{"formula": "Na2TaNbO6", "sg": "R3m", "xc": "PBEsol", "unit cell volume (hexagonal axes) [Å³]": 369.6, "number of formula units Z": 3}
{"formula": "NiRh3", "sg": "I4/mmm", "xc": "r²SCAN", "unit cell volume [Å³]": 104.6, "number of formula units Z": 2, "volume per atom [Å³]": 13.07}
{"formula": "TaZrSi", "sg": "I4/mmm, No. 139", "xc": "TM", "unit cell volume [Å³]": 215.0, "number of formula units Z": 4}
{"formula": "Pd₂Rh₂Ni", "sg": "P-3m1, No. 164", "xc": "r²SCAN", "unit cell volume [Å³]": 69.40, "number of atoms in the cell": 5}
{"formula": "ordered CaHg₀.₅Zn₁.₅O₃", "sg": "P3m1, No. 156", "xc": "r²SCAN", "unit cell volume [Å³]": 173.7, "number of atoms in the cell": 12}
{"formula": "RhSc₂Ge₃", "sg": "Cm, No. 8", "xc": "r²SCAN", "unit cell volume [Å³]": 210.4, "number of atoms in the cell": 12}
{"formula": "Al₅NbTi₂", "sg": "Pmmm, No. 47", "xc": "SCAN", "unit cell volume [Å³]": 127.0, "number of formula units Z": 1, "volume per atom [Å³]": 15.88}
{"formula": "ScCsS₂", "sg": "R-3m, No. 166", "xc": "PBEsol", "unit cell volume (hexagonal axes, 12 atoms) [Å³]": 299.4}
{"formula": "rock-salt YbS", "sg": "Fm-3m", "xc": "LDA", "unit cell volume (Z = 4) [Å³]": 157.0}
{"formula": "GaAs", "xc": "WC", "unit cell volume [Å³]": 184.2, "number of formula units Z": 4, "volume per atom [Å³]": 23.02}
{"formula": "CuNaC₂", "sg": "P4/mmm, No. 123", "xc": "r²SCANh", "unit cell volume [Å³]": 68.52, "number of atoms in the cell": 4}
{"formula": "Ba4Nb2O9", "sg": "P63/m", "xc": "r²SCAN", "unit cell volume (Z = 2) [Å³]": 530.8, "volume per atom [Å³]": 17.69}